Formula & Symmetry & Theory & Result \\
\hline
CsTlI₃ & Pm3̄m & MACE-MPA-0 (machine-learned potential) & cell volume V 252.1 Å³; number of formula units Z 1 \\
V₂MoRu & Fm3̄m & r²SCAN & conventional cell volume (16 atoms) 221.0 Å³; volume per atom 13.81 Å³ \\
SrPtTeO₆ & P312 & r²SCAN+D3(BJ) & unit cell volume (Z = 1) 126.6 Å³ \\
HgWO4 & P2/c & r²SCAN+rVV10 & unit-cell volume (12 atoms) 154.8 Å³ \\